Within r2SCAN, TiPN3 in Amm2 is found to have a calculated band gap of 0.9 eV.
Within PBEsol, AlC4O2F2 in P-1 is found to have a density of 1.955 g/cm³, a mean distance to the nearest neighbour of 1.379 Å, a lattice constant a of 4.251 Å, a lattice constant b of 6.253 Å, a lattice constant c of 9.808 Å and a mean distance from the Al site to its 10 nearest neighbours of 2.879 Å.
MnCoAs2(01-11) surface in P-3m1 (slab: large) was studied in RPBE, where its adsorption energy of H by RPBE equals 0.26 eV, its adsorption energy of S by RPBE equals -0.37 eV and its adsorption energy of H less that of S by RPBE equals 0.63 eV.
Mn8FeGe7N16 in P-4 was studied in r2SCAN, where its bulk modulus equals 167 GPa.
Cs4CdZnSn2 in C2/m was studied in r2SCAN, where its mean electron mass equals 0.65 m_e.
A chemically disordered alloy of ZrSe0.75S2.25 in P21/m was studied in r2SCAN+rVV10, where its mixing energy equals 8.0 meV/atom, its interaction parameter equals 0.057 eV per shared site, its density equals 4.24 g/cm³ and its volume above Vegard's law equals 0.5 %.
La3Ru8P8 in P4/mmm was studied in r2SCAN, where its calculated band gap equals 0.0 eV.
Within r2SCAN+U, FeTi5(PO4)6 in P1 is found to have a calculated band gap of 0.9 eV.
HfZrGe in I4/mmm was studied in r2SCAN, where its states at the Fermi level equals 0.61 per eV per atom.
Within r2SCAN+rVV10 with HSE06 band edges, SnS on CdPSe3 (remark: this method failed a lab check: barrier for holes) is found to have a hole barrier from the lower sheet into the upper of -1.11 eV.
Within rVV10, ZrPt2S3Se3 in Cm (remark: doubtful) is found to have a hole mass (harmonic mean over directions) of 0.436 m_e.
Within r2SCAN, Cr5Ir6Si in Immm is found to have a calculated band gap of 0.0 eV.
Within PBEsol, Fe2Ni3Ge in P-3m1 (4.5 GPa) is found to have a net moment of 0.9 μB/atom.
A neutral Rh-on-Pd antisite (Rh(Pd)) (next to 6 Pd and 6 Rh) in Rh2Pd7 in P-31m (supercell of 27 atoms) was studied in r2SCAN+SOC, where its density of states within about 0.4 eV of the Fermi level equals 1.676 states/eV per atom.
Within r2SCAN+U, Cs4CeF7 in C2/m is found to have an electron mass (along b) of 3.9 m_e, an electron mass (at 2° from the normal to the ab plane) of 45 m_e and an electron mass (at 2° from a) of 50 m_e.
Within r2SCAN, CuCrTeO6 in P42nm is found to have a rms displacement at 298 K (Cu, c) of 0.054 Å, a rms displacement at 298 K (Cu, perpendicular to c) of 0.064 Å, a rms displacement at 298 K (Cr, c) of 0.051 Å, a rms displacement at 298 K (Cr, perpendicular to c) of 0.061 Å, a rms displacement at 298 K (Te, c) of 0.047 Å and a rms displacement at 298 K (Te, perpendicular to c) of 0.055 Å.
C10H8N2O4S in P-1 was studied in r2SCAN+rVV10, where its distance to the next valence band equals 0.26 eV.
Within r2SCAN+rVV10, C14H15Cl2N3Zn in P-1 is found to have a hole mass (at 7° from [101]) of 1.8 m_e, a hole mass (at 25° from b) of 8.9 m_e and a hole mass (at 26° from [110]) of 13 m_e.
Ta2NbB2 in P4/mbm was studied in r2SCAN, where its interband ε2 (3 eV) equals 18 and its interband ε2 (5 eV) equals 13.
MnGe4S5 in I4 (spins alternating (001) planes) was studied in CAM-B3LYP, where its largest spin moment on one atom equals 4.506 μB.
Within HSE06, Hg5W18O54 in P31m is found to have a net moment of 0.0 μB/atom.
Within r2SCAN, LiNb2Ru3 in P-3m1 is found to have a density of 9.36 g/cm³, an energy above competing phases of -16 meV/atom, a cohesive energy of 5.86 eV/atom and a states at Fermi level of 0.24 per eV per atom.
Within r2SCAN, TlWSbO6 in Ima2 is found to have a hole mass (along b) of 2.4 m_e, a hole mass (along a) of 2.7 m_e and a hole mass (along c) of 5.3 m_e.
LaAuGaAl2 in Imm2 was studied in r2SCAN, where its electrons per atom (filled shells, Ga 4s) equals 1.1, its band centre from the Fermi level (filled shells, Ga 4s) equals -6.67 eV, its electrons per atom (filled shells, Ga 4p) equals 2.3, its band centre from the Fermi level (filled shells, Ga 4p) equals -3.20 eV, its electrons per atom (filled shells, Al 3p) equals 2.1 and its band centre from the Fermi level (filled shells, Al 3p) equals -3.12 eV.
Within r2SCAN, Hf2CuZn in Fm-3m is found to have an interband ε2 (3 eV) of 12 and an interband ε2 (5 eV) of 11.
Within HSE06, Sc5CSe4 in I4/m is found to have a calculated band gap of 0.0 eV.
Rh2CuV in Fm-3m was studied in r2SCAN+SOC (remark: doubtful: the average over energy may be far from the value at the Fermi level itself, and can even change the other way), where its density of states within about 0.2 eV of the Fermi level equals 0.362 states/eV per atom.
Within PBEsol+DMFT at 600 K with a fixed double counting, W4Cr in R-3m (double counting: fixed, bands: pbesol, kelvin: 600) is found to have a magnetic ions' share of the states at the poorer edge of the gap by DMFT, taken as 0 if there is no gap or a wide band sets it of 0.00 %.
Within r2SCAN, Ta6Co16Ge7 in Fm-3m is found to have a volume of 13 Å³/atom.
Within r2SCAN + spin-orbit coupling, KNb3O6(SeO3)2 in Pbcm is found to have a valence spin splitting of 0.00 meV, a valence spin splitting coefficient α of 0.00 eV Å, a conduction spin splitting of 0.00 meV and a conduction spin splitting coefficient α of 0.00 eV Å.
Within r2SCAN shifted to the HSE06 gap, RbNa2BO3 in Pmmn is found to have a refractive index at long wavelengths of 1.58, an electronic permittivity of 2.48, a refractive index at 589 nm of 1.59, a birefringence at long wavelengths of 0.037, a birefringence at 589 nm of 0.040 and a Abbe number of 57.
Within r2SCAN, a neutral In vacancy (V(In)) (site 3 of 5) in In2PAs in Pmm2 (relative to the pure elements, supercell of 32 atoms) (remark: doubtful) is found to have a defect formation energy of 3.9 eV.